| Compound | Space group | Functional | Remark | Result |
|---|---|---|---|---|
| tetragonal yttrium orthoferrite | P4mm | MACE-MPA-0 (machine-learned potential) | not the ground state | cell volume 67.44 Å³; number of formula units Z 1 |
| tetragonal InSi₂VO₈ | I4̄m2 | GGA-PBEsol | - | cell volume (Z = 2) 243.6 Å³ |
| ZrIn2 | I41/amd | r²SCAN | - | cell volume (24 atoms) 532.3 Å³; volume per atom 22.18 Å³ |
| tetragonal YZrGe | P4/nmm | PET-OMat-S (machine-learned potential) | - | cell volume 139.2 Å³; number of atoms in the cell 6 |
| tetragonal Zr₂Ni₉Pt | P4̄m2 | r²SCAN | - | cell volume 149.9 Å³; number of formula units Z 1 |
| hexagonal Zr₄InC₂ | P6₃/mmc | r²SCAN | - | cell volume 251.2 Å³; number of atoms in the cell 14 |
| stannite Cu2HgGeS4 | I-42m | r²SCAN+rVV10 | - | cell volume 314.0 Å³; number of atoms in the cell 16; volume per atom 19.62 Å³ |
| Cr6PtSi | Pm-3 | r²SCAN | - | cell volume (8 atoms) 108.8 Å³; volume per atom 13.60 Å³ |